Simulation summary

| Crystal | Space group | System | measured | Functional | Result |
|---|---|---|---|---|---|
| rhombohedral BaTiO₃ | - | Cs_{Ba} center, 1 in 7 | BaTiO3 (P4mm): band gap = 3.3 eV (n-type) | rev-vdW-DF2 | calculated max. energy gap near E_F 2.554 eV; calculated highest occupied to lowest unoccupied eigenvalue gap 0.000 eV |
| Ba₂Ca(BO₃)₂ | C2/m | Hᵢ center, in the growth that favours it most | - | r²SCAN with HSE06 band edges | defect formation energy E^f for a mid-gap Fermi level 1.60 eV |
| Na₂SrCeTe₄ | P2/m | - | - | HSE06 | calculated bandgap 1.13 eV |
| Ba₆Cd₂In | Fmmm | - | - | r²SCAN | avg. Bader charge (Ba) 0.82 e; avg. Bader charge (Cd) -1.56 e; avg. Bader charge (In) -1.80 e |